Simulation summary

Formula & Space group & Case & Method & Remark & Result \\
\hline
Ti$_3$Mn$_2$Ru & P4/mmm, No. 123 & - & DFT-r2SCAN & - & reflection dip wavelength λ$_{dip}$ 490 nm; dip reflectance 49 % \\
Zn$_3$InGaO$_6$ & R3m, No. 160 & - & Boltzmann equation in r²SCAN & - & r2SCAN coherence fraction κ$_C$/(κ$_P$ + κ$_C$) at 300 K 1.02 %; max-to-min anisotropy ratio of the phonon thermal conductivity at 300 K from r²SCAN BTE calculations 1.95; worst-direction phonon thermal conductivity k$_{ph}$ at 300 K (Boltzmann transport, r2SCAN) 14.24 W/(m·K); mean phonon Γ/ω (r2SCAN, 300 K) 1.2 %; r2SCAN BTE lattice thermal conductivity at 300 K, averaged over x, y and z 23.26 W/(m·K) \\
RbS$_2$AtO$_8$ & C2/m, No. 12 & - & DFT-r2SCAN & - & energy above the hull (EAH) 0.0 meV per atom; density 3.77 g/cm³; ΔE$_f$ with SOC -1.366 eV atom⁻¹ \\
Li$_3$Ga & Fm$\bar{3}$m, No. 225 & biaxially strained by -3.6% in the (110) plane & DFT (LDA) & - & D(E) averaged from about 0.2 eV below to about 0.2 eV above E$_F$ 0.366 states/eV per atom; Fermi-surface average of v$_F$ 8.418 10⁵ m/s; E$_{strained}$ − E$_{unstrained}$ 9.979 meV per atom; avg. in-plane stress (+ = tension) -3.283 GPa \\
plumboselite (Pb$_3$O$_2$(SeO$_3$)) & Cmc2$_1$, No. 36 & - & r²SCAN and r²SCAN+rVV10 & - & max. EO coefficient r$_{ij}$ 3.03 pm/V; maximum n³r 32.7 pm/V; maximum n³r/ε with ε along the applied field 1.53 pm/V \\
SrCa$_2$BiN & P4/mmm, No. 123 & Bi antisite on the N site & r²SCAN+rVV10 with HSE06 band edges & - & unpaired-electron count n$_{unp}$ at a net charge of +1 1; unpaired-electron count n$_{unp}$ at a net charge of 0 0.00 \\
In0.1875Ga0.8125As/In0.0625Al0.9375P on GaAs(001) & - & - & HSE06 + spin-orbit coupling & - & CBO (second layer relative to the first layer) -0.0594 eV; VBO (first layer relative to the second layer) 0.944 eV; computed band gap of the first layer 1.03 eV; computed band gap of the second layer 1.92 eV \\
SrCa$_2$P$_2$ & P$\bar{3}$m1, No. 164 & P vacancy & r²SCAN+rVV10 with HSE06 band edges & further charges may be stable & spectral width of the emission at T = 300 K (e⁻ capture, initial q = +2) 0.32 eV \\
Ta$_3$CSe$_3$ & R$\bar{3}$, No. 148 & - & r²SCAN+rVV10 & - & stiffness matrix element C$_{11}$ 193 GPa; stiffness matrix element C$_{12}$ 56.3 GPa; stiffness matrix element C$_{13}$ 25.2 GPa; stiffness matrix element C$_{33}$ 65.6 GPa; stiffness matrix element C$_{44}$ 14.1 GPa; stiffness matrix element C$_{14}$ -0.1 GPa \\
Mg$_6$PdPt & R$\bar{3}$m, No. 166 & - & DFT-r2SCAN & - & bare intraband plasma frequency ħω_p 7.04 eV; lowest principal unscreened plasma frequency 6.84 eV; lowest plasmon energy 12.35 eV; negative of the ratio of the real to the imaginary part of the permittivity at 633 nm 0.27; solar absorptance of an opaque sample 27 %; T$_{vis}$ of a 10 nm film 30 % \\
Hf$_2$NiPtCu$_2$Al$_2$ & P$\bar{4}$m2, No. 115 & - & DFT-r2SCAN & - & hafnium electric field gradient (EFG) asymmetry parameter 0.85; electric field gradient V$_{zz}$ at Ni 0.31 ×10²¹ V/m²; nickel electric field gradient (EFG) asymmetry parameter 0.00 \\
LiRh$_2$Zn$_3$ & Cmmm, No. 65 & - & DFT-r2SCAN & - & bare intraband plasma frequency ħω_p 4.79 eV; lowest principal unscreened plasma frequency 4.43 eV; lowest plasmon energy 13.79 eV; negative of the ratio of the real to the imaginary part of the permittivity at 633 nm 0.26; solar absorptance of an opaque sample 43 %; T$_{vis}$ of a 10 nm film 30 % \\